{"formula": "LaRh2Zn2B", "sg": "P4/mmm", "xc": "AM05", "cell volume [Å³]": 95.90, "number of atoms in the cell": 6}